First-principles data

triclinic H2InI3Br2 (#1)
functional: PBEsol+D3(BJ)
unit cell volume (Z = 1): 230.4 Å³

tetragonal MnCu3Zn4 (#123)
functional: MACE-MPA-0 (machine-learned potential)
unit-cell volume (8 atoms): 105.1 Å³

trigonal NbSi2CGe2 (#156)
functional: PBE
volume of the conventional unit cell: 95.23 Å³
number of atoms in the cell: 6

kesterite-type Ag2ZnGeSe4
functional: r2SCAN
cell volume (Z = 2): 397.2 Å³
volume per atom: 24.82 Å³